Simulation summary

Q: What does PET-OMAD-S (machine-learned potential) give for ordered Hf$_{0.5}$Zr$_{0.5}$Mo [P4/mmm, No. 123]?
A: The volume is 17.8 Å³/atom.

Q: What does hybrid DFT (HSE06) give for GaIn$_{2}$Y$_{6}$P$_{3}$ [C2/m, No. 12] (+1% biaxial strain in the (010) plane)?
A: The volume is 26.0 Å³/atom.

Task: estimate the DFT (r2SCAN) result for PdTaTi$_{3}$ [C2/m, No. 12].
Answer: volume 16.6 Å³/atom

Task: estimate the DFT (r2SCAN) result for RhRu$_{4}$Ta$_{5}$ [P4/mmm, No. 123].
Answer: volume 15.8 Å³/atom